First-principles data

Crystal & Symmetry & System & Functional & Result \\
\hline
ZnAlSn & P4/nmm & - & r2SCAN & energy above the convex hull 139 meV atom⁻¹; cohesive energy E$_{c}$ 2.64 eV per atom; Fermi-level density of states 0.39 per eV per atom; unrenormalized Sommerfeld coefficient γ$_{0}$ 2.73 mJ/(mol K²); mass density 6.01 g/cm^3; formation enthalpy with spin-orbit coupling 0.141 eV per atom \\
AgScO2 & P63/mmc & - & r2SCAN & constant-volume heat capacity at 50 K 18.4 J/(mol K); constant-volume heat capacity at 100 K 36.4 J/(mol K); constant-volume heat capacity at 200 K 65.2 J/(mol K); constant-volume heat capacity at 298 K 80.0 J/(mol K); constant-volume heat capacity at 600 K 94.0 J/(mol K); constant-volume heat capacity at 1000 K 97.6 J/(mol K) \\
FrOs$_{2}$O$_{6}$ & Fd-3m & - & r2SCAN & energy above the convex hull 0.0 meV atom⁻¹; Fermi-level density of states 0.27 per eV per atom; unrenormalized Sommerfeld coefficient γ$_{0}$ 5.76 mJ/(mol K²); mass density 8.81 g/cm^3; formation enthalpy with spin-orbit coupling -1.353 eV per atom \\
Y$_{3}$Pd$_{4}$Zn$_{4}$ & Immm & - & r2SCAN & energy above the convex hull 31 meV atom⁻¹; cohesive energy E$_{c}$ 3.87 eV per atom; Fermi-level density of states 0.43 per eV per atom; unrenormalized Sommerfeld coefficient γ$_{0}$ 11.1 mJ/(mol K²); mass density 7.67 g/cm^3 \\
(10-11) Ni surface & R-3m & film thickness 10.5 Å & PBEsol+DMFT & Sommerfeld coefficient 27.39 mJ/(mol K²) \\
Co2S & Cmcm & +3% shear strain between [001] and [100] & PBEsol+DMFT & Sommerfeld coefficient 9.000 mJ/(mol K²) \\
CuGaI$_{4}$ & I-4 & - & r²SCAN+rVV10 & constant-volume heat capacity at 50 K 84.0 J/(mol K); constant-volume heat capacity at 100 K 121.2 J/(mol K); constant-volume heat capacity at 200 K 141.0 J/(mol K); constant-volume heat capacity at 298 K 145.8 J/(mol K); constant-volume heat capacity at 600 K 148.8 J/(mol K); constant-volume heat capacity at 1000 K 149.4 J/(mol K) \\
FePt15Zn4 & P4/mmm & - & r2SCAN & energy above the convex hull 0.0 meV atom⁻¹; cohesive energy E$_{c}$ 5.14 eV per atom; Fermi-level density of states 0.81 per eV per atom; unrenormalized Sommerfeld coefficient γ$_{0}$ 38.4 mJ/(mol K²); mass density 18.26 g/cm^3; formation enthalpy with spin-orbit coupling -0.332 eV per atom \\
CuGaAl$_{2}$O$_{5}$ & P2$_{1}$/m & - & PET-MAD, harmonic, at constant volume, on a structure that the potential relaxed and DFT didn't & harmonic heat capacity at 298 K by a learned potential 156.6 J/(mol K) \\
NpRhIr$_{2}$B$_{2}$ & Cmmm & - & r2SCAN & energy above the convex hull 0.0 meV atom⁻¹; cohesive energy E$_{c}$ 6.75 eV per atom; Fermi-level density of states 0.41 per eV per atom; unrenormalized Sommerfeld coefficient γ$_{0}$ 5.82 mJ/(mol K²); mass density 15.36 g/cm^3; formation enthalpy with spin-orbit coupling -0.655 eV per atom \\
Ca$_{2}$IrZn$_{3}$ & P6$_{3}$/mmc & - & r2SCAN & energy above the convex hull 0.0 meV atom⁻¹; cohesive energy E$_{c}$ 3.05 eV per atom; Fermi-level density of states 0.58 per eV per atom; unrenormalized Sommerfeld coefficient γ$_{0}$ 8.16 mJ/(mol K²); mass density 7.00 g/cm^3; formation enthalpy with spin-orbit coupling -0.430 eV per atom \\
YTa$_{2}$Ga$_{4}$ & I4/mmm & - & r2SCAN & energy above the convex hull 50 meV atom⁻¹; cohesive energy E$_{c}$ 4.95 eV per atom; Fermi-level density of states 0.35 per eV per atom; unrenormalized Sommerfeld coefficient γ$_{0}$ 5.81 mJ/(mol K²); mass density 9.74 g/cm^3; formation enthalpy with spin-orbit coupling -0.468 eV per atom \\
KCaMnBr6 & P-31c & - & r²SCAN+U+rVV10 & energy above the convex hull 90 meV atom⁻¹; Fermi-level density of states 1.04 per eV per atom; unrenormalized Sommerfeld coefficient γ$_{0}$ 22.05 mJ/(mol K²); mass density 3.44 g/cm^3 \\
YHf$_{4}$Rh$_{5}$ & P4/mmm & - & r2SCAN & energy above the convex hull 26 meV atom⁻¹; cohesive energy E$_{c}$ 6.58 eV per atom; Fermi-level density of states 0.65 per eV per atom; unrenormalized Sommerfeld coefficient γ$_{0}$ 15.3 mJ/(mol K²); mass density 12.21 g/cm^3; formation enthalpy with spin-orbit coupling -0.910 eV per atom \\
HgCd$_{3}$S$_{4}$ & P-43m & - & r²SCAN+rVV10, harmonic & r2SCAN ratio of the top to the bottom of the first phonon gap (1 if gapless) 1.59; zero-point energy (ZPE) calculated with r2SCAN 31.4 meV atom⁻¹; entropy of lattice vibrations at 298 K at the r2SCAN level 307.2 J/(mol K) \\
CaRu$_{4}$Ge$_{6}$ & I-42m & - & PBEsol+DMFT & Sommerfeld coefficient 6.94 mJ/(mol K²) \\
VSn$_{2}$ & P6$_{4}$22 & - & PBEsol+DMFT & Sommerfeld coefficient 16.056 mJ/(mol K²) \\
Eu$_{4}$OCl$_{6}$ & P6$_{3}$mc & - & r²SCAN+rVV10 & constant-volume heat capacity at 50 K 103 J/(mol K); constant-volume heat capacity at 100 K 189 J/(mol K); constant-volume heat capacity at 200 K 244 J/(mol K); constant-volume heat capacity at 298 K 260 J/(mol K); constant-volume heat capacity at 600 K 271 J/(mol K); constant-volume heat capacity at 1000 K 273 J/(mol K) \\
(010) TiWB$_{2}$ surface & Pmc2$_{1}$ & film thickness 4.5 Å & PBEsol+DMFT & Sommerfeld coefficient 4.352 mJ/(mol K²) \\
Cs$_{2}$RbAs & P6$_{3}$/mmc & - & r²SCAN+rVV10 & constant-volume heat capacity at 50 K 76.0 J/(mol K); constant-volume heat capacity at 100 K 92.8 J/(mol K); constant-volume heat capacity at 200 K 98.0 J/(mol K); constant-volume heat capacity at 298 K 98.8 J/(mol K); constant-volume heat capacity at 600 K 99.6 J/(mol K); constant-volume heat capacity at 1000 K 99.6 J/(mol K) \\
CoRh2Se4 & C2/m & - & r2SCAN & energy above the convex hull 34 meV atom⁻¹; cohesive energy E$_{c}$ 4.11 eV per atom; Fermi-level density of states 0.02 per eV per atom; unrenormalized Sommerfeld coefficient γ$_{0}$ 0.35 mJ/(mol K²); mass density 7.41 g/cm^3 \\
La$_{2}$CoPt$_{3}$Ge$_{4}$ & P-4m2 & - & r2SCAN & energy above the convex hull 1 meV atom⁻¹; cohesive energy E$_{c}$ 5.44 eV per atom; Fermi-level density of states 0.45 per eV per atom; unrenormalized Sommerfeld coefficient γ$_{0}$ 10.5 mJ/(mol K²); mass density 10.56 g/cm^3; formation enthalpy with spin-orbit coupling -0.917 eV per atom \\
WCr3 & Fm-3m & (110) surface, 10.3 Å film & PBEsol+DMFT & Sommerfeld coefficient 11.200 mJ/(mol K²) \\
V8Pd & I4/mmm & at 3 GPa & PBEsol+DMFT & Sommerfeld coefficient 27.135 mJ/(mol K²) \\